DFT results

rhombohedral CaMgAg4Ga2 (space group R-3m) was studied in r²SCAN, where its E_form equals -0.2 eV/atom.
cubic LiIrNiGa (space group F-43m) was studied in RPA@r²SCAN, where its E_form equals -0.4 eV/atom.
tetragonal ScRh8 (space group I4/mmm) was studied in r²SCAN, where its E_form equals -0.2 eV/atom.
orthorhombic Co4RuWSi4 (space group Cmmm) was studied in HSE, where its E_form equals 0.1 eV/atom.